DFT results

r2SCAN meta-GGA run on Ag2SF [Imma] finished: S-site V_zz = 3.57 ×10²¹ V/m², asymmetry parameter η of the S EFG tensor = 0.80, absolute value of the nuclear quadrupole coupling constant of sulfur = 6.00 MHz, highest-frequency S NQR line = 3.30 MHz, F-site V_zz = 5.69 ×10²¹ V/m², asymmetry parameter η of the F EFG tensor = 0.09
r2SCAN meta-GGA run on Mn2CoGa [Imm2] finished: Co-site V_zz = -0.80 ×10²¹ V/m², asymmetry parameter η of the Co EFG tensor = 0.48, absolute value of the nuclear quadrupole coupling constant of cobalt = 8.11 MHz, highest-frequency Co NQR line = 1.70 MHz, Ga-site V_zz = 1.66 ×10²¹ V/m², asymmetry parameter η of the Ga EFG tensor = 0.05
r2SCAN+rVV10 run on Nb3PoCl7 [P63mc] finished: Nb-site V_zz = -7.87 ×10²¹ V/m², asymmetry parameter η of the Nb EFG tensor = 0.20, absolute value of the nuclear quadrupole coupling constant of niobium = 60.9 MHz, highest-frequency Nb NQR line = 10.1 MHz, Po-site V_zz = 8.90 ×10²¹ V/m², asymmetry parameter η of the Po EFG tensor = 0.00
r2SCAN meta-GGA run on ScTi4Rh5 [P4/mmm] finished: Sc-site V_zz = -2.72 ×10²¹ V/m², asymmetry parameter η of the Sc EFG tensor = 0.00, absolute value of the nuclear quadrupole coupling constant of scandium = 14.5 MHz, highest-frequency Sc NQR line = 3.11 MHz